the barium samarium cobalt oxide BaSm2CoO5 (Immm) was studied in HSE (remark: 4f levels left out), where its calculated minimum direct band gap equals 3.09 eV.
Within r²SCAN, intermetallic YRh2Zn4 (P42/mnm) is found to have a ΔEf of -0.51 eV atom⁻¹.
Within r²SCAN, RhPSe (P213) (at 300 K) is found to have a phonon thermal conductivity of 34 W/(m·K), a monoisotopic lattice thermal conductivity of 36 W/(m·K), a lattice thermal conductivity at a crystallite size of 100 nm of 15 W/(m·K), a lattice thermal diffusivity of 16 mm²/s, a heat capacity at constant volume (Cv) of 2.20 MJ/(m³ K) and a mode-heat-capacity-weighted average anharmonic linewidth as a percentage of frequency of 0.25.
Within r²SCAN+SOC, intermetallic W4Ru (I4/mmm) is found to have a calculated band gap of 0.00 eV.
Within a thermal average over PBEsol's bands (fitted to HSE06's, with spin-orbit coupling), the silver tungsten selenide Ag2WSe4 (I-42m) is found to have an electron conductivity mass m*c from the HSE06 band structure of 0.582 m_0.
Within r²SCAN, Co4RhIr3 (C2/m) is found to have an electronic density of states at the Fermi level N(EF) of 1.06 per eV per atom.
cubic perovskite BaNbO3 (Pm-3m) was studied in r²SCAN, where its total magnetic moment per atom equals 0.00 μB per atom.
Na2CeNiF8 (P-1) was studied in r²SCAN+U, where its ΔE_hull equals 90 meV per atom and its density equals 4.22 g/cc.